{"formula": "Li3MgLa2Pd4", "sg": "C222, orthorhombic", "xc": "PBEsol", "volume of the unit cell (Z = 2) [Å³]": 389.1}
{"formula": "GaAlSb2", "sg": "P-4m2, tetragonal", "xc": "PBEsol", "volume of the unit cell [Å³]": 115.8, "number of atoms in the cell": 4, "volume per atom [Å³]": 28.95}
{"formula": "GaAl2As3", "sg": "Imm2, orthorhombic", "xc": "r²SCAN", "volume of the unit cell [Å³]": 274.2, "number of formula units Z": 2}
{"formula": "NiPt2Pd3Si3", "sg": "Amm2, orthorhombic", "xc": "PET-OMat-S (machine-learned potential)", "volume of the unit cell [Å³]": 252.2, "number of formula units Z": 2}
{"formula": "Cd6SeSTe4", "sg": "P3", "xc": "Stillinger-Weber (force field)", "volume of the unit cell [Å³]": 374.6, "number of atoms in the cell": 12}
{"formula": "Dy5Pd2Pb", "sg": "I4/mcm, tetragonal", "xc": "r²SCAN", "volume of the unit cell (Z = 4) [Å³]": 824.0, "volume per atom [Å³]": 25.75}
{"formula": "Sr24Ca7PdO32", "sg": "R3m, rhombohedral", "xc": "PBE0", "volume of the unit cell (hexagonal axes) [Å³]": 3135, "number of atoms in the cell": 192}
{"formula": "Zr8Ti", "sg": "Pmmm", "xc": "r²SCAN", "volume of the unit cell (Z = 2) [Å³]": 405.4}
{"formula": "Ti8MoIr", "sg": "P4/n", "xc": "r²SCAN", "volume of the unit cell [Å³]": 328.2, "number of atoms in the cell": 20, "volume per atom [Å³]": 16.41}
{"formula": "ThS2", "sg": "Fm-3m, cubic", "xc": "r2SCAN+rVV10", "volume of the unit cell [Å³]": 295.1, "number of atoms in the cell": 12}
{"formula": "K3ScTa2O8", "sg": "P-3m1, trigonal", "xc": "r²SCAN", "volume of the unit cell [Å³]": 228.9, "number of atoms in the cell": 14}
{"formula": "MgZnO2", "sg": "P4/mmm, tetragonal", "xc": "WC", "volume of the unit cell [Å³]": 38.40, "number of atoms in the cell": 4}
{"formula": "Zr3Bi", "sg": "P63/mmc", "xc": "HSE06", "volume of the unit cell [Å³]": 181.7, "number of formula units Z": 2, "volume per atom [Å³]": 22.71}
{"formula": "In4AsP3", "sg": "P-43m, cubic", "xc": "PBE", "volume of the unit cell [Å³]": 217.6, "number of formula units Z": 1, "volume per atom [Å³]": 27.19}
{"formula": "Sc2ZrHfO7", "sg": "Cmc2_1, orthorhombic", "xc": "PBE", "volume of the unit cell [Å³]": 585.4, "number of atoms in the cell": 44}
{"formula": "TaW", "sg": "Cmmm, orthorhombic", "xc": "PET-OMAD-S (machine-learned potential)", "volume of the unit cell [Å³]": 66.13, "number of atoms in the cell": 4}
{"formula": "ZrRuP2", "sg": "Pnma, orthorhombic", "xc": "r2SCAN+rVV10", "volume of the unit cell [Å³]": 252.3, "number of atoms in the cell": 16}
{"formula": "InTaS2", "sg": "P-6m2, hexagonal", "xc": "r²SCAN", "volume of the unit cell (Z = 1) [Å³]": 83.80}
{"formula": "hexagonal WO3", "sg": "P6/mmm, hexagonal", "xc": "WC", "volume of the unit cell (12 atoms) [Å³]": 180.4}
{"formula": "BiBO3", "sg": "R-3c, rhombohedral", "xc": "r2SCAN+rVV10", "volume of the unit cell (hexagonal axes) [Å³]": 387.9, "number of atoms in the cell": 30, "volume per atom [Å³]": 12.93}
{"formula": "HfTiN2", "sg": "P4/nmm", "xc": "PET-MAD-S 1.6 (machine-learned potential)", "volume of the unit cell [Å³]": 85.97, "number of formula units Z": 2}
{"formula": "LiAg3I4", "sg": "I-42m", "xc": "PBEsol", "volume of the unit cell [Å³]": 529.3, "number of formula units Z": 2}
{"formula": "WO2", "sg": "P2_1/c, monoclinic", "xc": "PET-MAD-S 1.6 (machine-learned potential)", "volume of the unit cell [Å³]": 118.0, "number of atoms in the cell": 12}
{"formula": "CaPdO3", "sg": "P6_322, hexagonal", "xc": "r²SCAN", "volume of the unit cell [Å³]": 135.3, "number of formula units Z": 2}